Simulation summary

formula  space group  theory  result
cubic CaLaAuCu  F$\bar{4}$3m  MACE-MPA-0 (machine-learned potential)  conventional cell volume (16 atoms) 398.6 Å³
orthorhombic ZrZn$_{5}$  Cmmm  PET-MAD-S 1.6 (machine-learned potential)  conventional cell volume 187.9 Å³; number of atoms in the cell 12